DFT results

Formula & Space group & Case & Functional & Remark & Result \\
\hline
bixbyite In2O3 & - & Sr incorporated on the In sublattice (Sr_In), 8a site at (0, 0, 0) & HSE06 hybrid DFT & - & zero phonon line (electron capture at charge 0) 1.96 eV; relaxation energy (electron capture at charge 0) 1.06 eV; mean phonon energy (electron capture at charge 0) 49 meV; lower bound on the Huang Rhys factor (electron capture at charge 0) 21.5; classical barrier to nonradiative capture (electron capture at charge 0) 0.19 eV; emission peak if radiative (electron capture at charge 0) 0.90 eV \\
orthorhombic TmAgSe2 & P212121, #19 & F incorporated on the Se sublattice (F_Se), 4a site at (0.23, 0.58, 0.73) & r²SCAN with HSE06 band edges & - & zero phonon line (hole capture at charge -1) 1.27 eV; relaxation energy (hole capture at charge -1) 0.58 eV; mean phonon energy (hole capture at charge -1) 16 meV; lower bound on the Huang Rhys factor (hole capture at charge -1) 35.8; classical barrier to nonradiative capture (hole capture at charge -1) 0.21 eV; emission peak if radiative (hole capture at charge -1) 0.69 eV \\
rhombohedral Pb2ZrTiO6 & R3m, #160 & interstitial Cr atom (Cr_i) & HSE06 hybrid DFT & - & zero phonon line (electron capture at charge +3) 1.98 eV; relaxation energy (electron capture at charge +3) 0.62 eV; mean phonon energy (electron capture at charge +3) 61 meV; classical barrier to nonradiative capture (electron capture at charge +3) 0.75 eV; emission peak if radiative (electron capture at charge +3) 1.36 eV; emission width at 300 K (electron capture at charge +3) 0.50 eV \\
monoclinic Ca2Zr3O8 & C2/m, #12 & Li incorporated on the Ca sublattice (Li_Ca) & r²SCAN with HSE06 band edges & further charges may be stable & zero phonon line (electron capture at charge 0) 4.19 eV; relaxation energy (electron capture at charge 0) 1.41 eV; mean phonon energy (electron capture at charge 0) 52 meV; lower bound on the Huang Rhys factor (electron capture at charge 0) 27.2; classical barrier to nonradiative capture (electron capture at charge 0) 1.36 eV; emission peak if radiative (electron capture at charge 0) 2.77 eV \\
orthorhombic BaV2O6 & C222, #21 & missing O atom (Va_O), Wyckoff 8l, x/a = 0.17, y/b = 0.0, z/c = 0.7 & r²SCAN with HSE06 band edges & further charges may be stable & zero phonon line (hole capture at charge +1) 2.93 eV; relaxation energy (hole capture at charge +1) 0.99 eV; mean phonon energy (hole capture at charge +1) 92 meV; lower bound on the Huang Rhys factor (hole capture at charge +1) 10.8; classical barrier to nonradiative capture (hole capture at charge +1) 0.95 eV; emission peak if radiative (hole capture at charge +1) 1.94 eV \\
orthorhombic BaRh2Ge4S6 & Pbca, #61 & missing Rh atom (v_Rh) & r²SCAN with HSE06 band edges & - & zero phonon line (electron capture at charge 0) 1.13 eV; relaxation energy (electron capture at charge 0) 0.29 eV; mean phonon energy (electron capture at charge 0) 25 meV; lower bound on the Huang Rhys factor (electron capture at charge 0) 11.6; classical barrier to nonradiative capture (electron capture at charge 0) 0.59 eV; emission peak if radiative (electron capture at charge 0) 0.83 eV \\
zinc-blende GaAs & F-43m, #216 & Ba incorporated on the Ga sublattice (Ba_Ga) & DD-RSH-CAM & - & zero phonon line (electron capture at charge 0) 0.78 eV; relaxation energy (electron capture at charge 0) 0.35 eV; mean phonon energy (electron capture at charge 0) 19 meV; classical barrier to nonradiative capture (electron capture at charge 0) 0.13 eV; emission peak if radiative (electron capture at charge 0) 0.43 eV; emission width at 300 K (electron capture at charge 0) 0.32 eV \\
alpha-Al2O3 & - & Ge incorporated on the Al sublattice (Ge_Al) & r²SCAN with HSE06 band edges & - & zero phonon line (hole capture at charge -1) 5.41 eV; relaxation energy (hole capture at charge -1) 1.49 eV; mean phonon energy (hole capture at charge -1) 76 meV; lower bound on the Huang Rhys factor (hole capture at charge -1) 19.6; classical barrier to nonradiative capture (hole capture at charge -1) 2.59 eV; emission peak if radiative (hole capture at charge -1) 3.93 eV \\
scheelite-type LuVO4 & I41/a & interstitial Lu & r²SCAN with HSE06 band edges & - & zero phonon line (hole capture at charge +2) 2.57 eV; relaxation energy (hole capture at charge +2) 0.71 eV; mean phonon energy (hole capture at charge +2) 75 meV; lower bound on the Huang Rhys factor (hole capture at charge +2) 9.5; classical barrier to nonradiative capture (hole capture at charge +2) 1.22 eV; emission peak if radiative (hole capture at charge +2) 1.86 eV \\
orthorhombic Mg3MoN4 & Pmn21, #31 & Fe incorporated on the Mg sublattice (Fe_Mg), crystallographic site 4b, atomic coordinates (0.25, 0.33, 0.5) & r²SCAN with HSE06 band edges & - & zero phonon line (hole capture at charge 0) 2.49 eV; relaxation energy (hole capture at charge 0) 0.43 eV; mean phonon energy (hole capture at charge 0) 81 meV; emission peak if radiative (hole capture at charge 0) 2.05 eV \\
Y2Mo3O12 & Pba2 & Co on Mo's site, site 4c at 0.2 0.51 0.09 & r²SCAN with HSE06 band edges & further charges may be stable & zero phonon line (hole capture at charge -2) 3.07 eV; relaxation energy (hole capture at charge -2) 1.02 eV; mean phonon energy (hole capture at charge -2) 71 meV; lower bound on the Huang Rhys factor (hole capture at charge -2) 14.4; classical barrier to nonradiative capture (hole capture at charge -2) 1.03 eV; emission peak if radiative (hole capture at charge -2) 2.05 eV \\
trigonal CaTiTeO6 & P312, #149 & missing Ca atom (v_Ca) & r²SCAN with HSE06 band edges & further charges may be stable & zero phonon line (electron capture at charge +2) 2.47 eV; classical barrier to nonradiative capture (electron capture at charge +2) 0.02 eV \\
orthorhombic CsNaTiO3 & Cmcm, #63 & missing Cs atom (v_Cs) & r²SCAN with HSE06 band edges & further charges may be stable & zero phonon line (electron capture at charge 0) 4.30 eV; relaxation energy (electron capture at charge 0) 0.96 eV; mean phonon energy (electron capture at charge 0) 58 meV; lower bound on the Huang Rhys factor (electron capture at charge 0) 16.5; classical barrier to nonradiative capture (electron capture at charge 0) 2.89 eV; emission peak if radiative (electron capture at charge 0) 3.34 eV \\
o-HfO2 & Pca21, #29 & interstitial Mn atom (Mn_i) & HSE06 hybrid DFT & - & zero phonon line (electron capture at charge +3) 3.55 eV \\
foordite SnNb2O6 & - & native Sn interstitial (Sn_i) & r²SCAN with HSE06 band edges & further charges may be stable & zero phonon line (hole capture at charge +2) 1.46 eV; relaxation energy (hole capture at charge +2) 0.45 eV; mean phonon energy (hole capture at charge +2) 54 meV; lower bound on the Huang Rhys factor (hole capture at charge +2) 8.3; emission peak if radiative (hole capture at charge +2) 1.00 eV \\
tetragonal CdZn4O5 & I-4m2, #119 & missing Cd atom (v_Cd) & r²SCAN with HSE06 band edges & further charges may be stable & zero phonon line (electron capture at charge -1) 0.78 eV; relaxation energy (electron capture at charge -1) 0.33 eV; mean phonon energy (electron capture at charge -1) 51 meV; lower bound on the Huang Rhys factor (electron capture at charge -1) 6.4; classical barrier to nonradiative capture (electron capture at charge -1) 0.15 eV; emission peak if radiative (electron capture at charge -1) 0.45 eV \\